DFT results

When AcHgO₆I (space group P312, no. 149) (under biaxial strain of +3% in the (10-10) plane) is calculated with PET-MAD-S 1.6+D3(BJ) (machine-learned potential), the strain energy per atom is 9.053 meV atom⁻¹ and the average in-plane stress (tensile positive) is 3.140 GPa. When Be₆S₅O (space group P31m, no. 157) (under biaxial strain of +1.6% in the (0001) plane) is calculated with DFT (r2SCAN), the strain energy per atom is 5.351 meV atom⁻¹ and the average in-plane stress (tensile positive) is 4.011 GPa. When famatinite-type In₃GaAs₄ (space group I-42m, no. 121) (+3% strain along [001], no Poisson relaxation) is calculated with DFT (r2SCAN), the strain energy per atom is 6.466 meV atom⁻¹ and the σ (uniaxial, tension positive) is 2.551 GPa. We ran DFT (r2SCAN) on In₄SbPBi₂ (space group I-4, no. 82) (under biaxial strain of +1% in the (001) plane) and found that its strain energy per atom is 1.238 meV atom⁻¹ and its average in-plane stress (tensile positive) is 0.576 GPa.